Simulation summary

According to r²SCAN with HSE06 band edges, chlorine substituting for oxygen (ClO) in PrBO₃ (space group Pnma) (4c position, (x, y, z) = (0.1, 0.25, 0.57)) (remark: 4f levels left out) has a charge-state transition level (+/-) referenced to the VBM of 4.39 eV and a charge-state transition level (+/-) under the CBM of 1.95 eV.
According to vdW-DF-cx, KEuSiS₄ (space group P2₁) has an E_f of -1.36 eV atom⁻¹.
At the r²SCAN+rVV10 shifted to the HSE06 gap level, Rb2MgCdCl6 (space group R-3m) shows a refractive index perpendicular to the c axis at 589 nm of 1.71 and a refractive index along the c axis at 589 nm of 1.72.
At the r²SCAN level, PuZnPN (space group R-3m) shows a zz component of the Zn electric-field-gradient tensor in its principal axis system of 2.72 ×10²¹ V/m², an asymmetry parameter η of the Zn EFG tensor of 0.00, an absolute value of the nuclear quadrupole coupling constant of zinc of 8.03 MHz, a highest zero-field quadrupole resonance frequency of the Zn nuclei of 2.41 MHz, a zz component of the P electric-field-gradient tensor in its principal axis system of 0.68 ×10²¹ V/m² and an asymmetry parameter η of the P EFG tensor of 0.00.